{"formula": "Pd6InGa", "sg": "P4/mmm", "xc": "r²SCAN", "Drude plasma energy ħΩ_p [eV]": 4.83, "Fermi velocity vF (rms) [×10⁵ m/s]": 4.16, "bulk resistivity × electron mean free path [×10⁻¹⁶ Ω m²]": 10.4, "minimum plasma energy ħω_p [eV]": 4.74, "maximum plasma frequency [eV]": 4.87, "ρ × λ (best axis) [×10⁻¹⁶ Ω m²]": 10.3}
{"formula": "Hf3Fe8Zn intermetallic", "sg": "R3m", "xc": "r²SCAN", "Drude plasma energy ħΩ_p [eV]": 2.83, "Fermi velocity vF (rms) [×10⁵ m/s]": 2.28, "bulk resistivity × electron mean free path [×10⁻¹⁶ Ω m²]": 17.5, "minimum plasma energy ħω_p [eV]": 2.62, "maximum plasma frequency [eV]": 2.93, "ρ × λ (best axis) [×10⁻¹⁶ Ω m²]": 16.2}
{"formula": "La2Pt2Au3", "sg": "C2/m", "xc": "r²SCAN", "Drude plasma energy ħΩ_p [eV]": 3.71, "Fermi velocity vF (rms) [×10⁵ m/s]": 5.52, "bulk resistivity × electron mean free path [×10⁻¹⁶ Ω m²]": 21.1, "minimum plasma energy ħω_p [eV]": 3.00, "maximum plasma frequency [eV]": 4.24, "ρ × λ (best axis) [×10⁻¹⁶ Ω m²]": 17.1}
{"formula": "VFe2Ni intermetallic", "sg": "R-3m", "xc": "r²SCAN", "Drude plasma energy ħΩ_p [eV]": 3.13, "Fermi velocity vF (rms) [×10⁵ m/s]": 2.84, "bulk resistivity × electron mean free path [×10⁻¹⁶ Ω m²]": 16.8, "minimum plasma energy ħω_p [eV]": 3.09, "maximum plasma frequency [eV]": 3.21, "ρ × λ (best axis) [×10⁻¹⁶ Ω m²]": 16.7}
{"formula": "EuRuB", "sg": "P4/nmm", "xc": "r²SCAN+rVV10", "Drude plasma energy ħΩ_p [eV]": 2.78, "Fermi velocity vF (rms) [×10⁵ m/s]": 3.13, "bulk resistivity × electron mean free path [×10⁻¹⁶ Ω m²]": 21.5, "minimum plasma energy ħω_p [eV]": 1.03, "maximum plasma frequency [eV]": 3.32, "ρ × λ (best axis) [×10⁻¹⁶ Ω m²]": 15.3}
{"formula": "Ni5PdAl6 intermetallic", "sg": "Cmmm", "xc": "r²SCAN", "Drude plasma energy ħΩ_p [eV]": 6.61, "Fermi velocity vF (rms) [×10⁵ m/s]": 7.33, "bulk resistivity × electron mean free path [×10⁻¹⁶ Ω m²]": 8.51, "minimum plasma energy ħω_p [eV]": 6.56, "maximum plasma frequency [eV]": 6.69, "ρ × λ (best axis) [×10⁻¹⁶ Ω m²]": 8.40}
{"formula": "Ba3Pd4In7 intermetallic", "sg": "C2/m", "xc": "r²SCAN", "Drude plasma energy ħΩ_p [eV]": 3.14, "Fermi velocity vF (rms) [×10⁵ m/s]": 4.67, "bulk resistivity × electron mean free path [×10⁻¹⁶ Ω m²]": 25.5, "minimum plasma energy ħω_p [eV]": 2.34, "maximum plasma frequency [eV]": 4.08, "ρ × λ (best axis) [×10⁻¹⁶ Ω m²]": 15.5}
{"formula": "Y3RhIr2ZnSn2", "sg": "Amm2", "xc": "r²SCAN", "Drude plasma energy ħΩ_p [eV]": 3.06, "Fermi velocity vF (rms) [×10⁵ m/s]": 3.59, "bulk resistivity × electron mean free path [×10⁻¹⁶ Ω m²]": 20.9, "minimum plasma energy ħω_p [eV]": 1.72, "maximum plasma frequency [eV]": 4.29, "ρ × λ (best axis) [×10⁻¹⁶ Ω m²]": 11.6}
{"formula": "CaScAu2 intermetallic", "sg": "P4/mmm", "xc": "r²SCAN", "Drude plasma energy ħΩ_p [eV]": 5.96, "Fermi velocity vF (rms) [×10⁵ m/s]": 6.73, "bulk resistivity × electron mean free path [×10⁻¹⁶ Ω m²]": 9.97, "minimum plasma energy ħω_p [eV]": 5.72, "maximum plasma frequency [eV]": 6.42, "ρ × λ (best axis) [×10⁻¹⁶ Ω m²]": 8.75}
{"formula": "Pd3Au2In4 intermetallic", "sg": "C2/m", "xc": "r²SCAN", "Drude plasma energy ħΩ_p [eV]": 5.77, "Fermi velocity vF (rms) [×10⁵ m/s]": 9.16, "bulk resistivity × electron mean free path [×10⁻¹⁶ Ω m²]": 14.4, "minimum plasma energy ħω_p [eV]": 4.85, "maximum plasma frequency [eV]": 6.59, "ρ × λ (best axis) [×10⁻¹⁶ Ω m²]": 12.4}
{"formula": "Pd3Pt3In", "sg": "P63/m", "xc": "r²SCAN", "Drude plasma energy ħΩ_p [eV]": 3.31, "Fermi velocity vF (rms) [×10⁵ m/s]": 2.19, "bulk resistivity × electron mean free path [×10⁻¹⁶ Ω m²]": 12.6, "minimum plasma energy ħω_p [eV]": 3.15, "maximum plasma frequency [eV]": 3.60, "ρ × λ (best axis) [×10⁻¹⁶ Ω m²]": 10.7}
{"formula": "copper ditelluride", "sg": "P-3m1", "xc": "r²SCAN+rVV10", "Drude plasma energy ħΩ_p [eV]": 7.47, "Fermi velocity vF (rms) [×10⁵ m/s]": 10.2, "bulk resistivity × electron mean free path [×10⁻¹⁶ Ω m²]": 9.33, "minimum plasma energy ħω_p [eV]": 6.93, "maximum plasma frequency [eV]": 8.45, "ρ × λ (best axis) [×10⁻¹⁶ Ω m²]": 7.70}